First-principles data

compound & symmetry & theory & result \\
\hline
LaYHgZn intermetallic & No. 216 & HSE06 & volume of the conventional unit cell 428.8 Å³; number of atoms in the cell 16 \\
ZrNI & C2/c & r2SCAN+rVV10 & unit-cell volume (Z = 8) 593.0 Å³ \\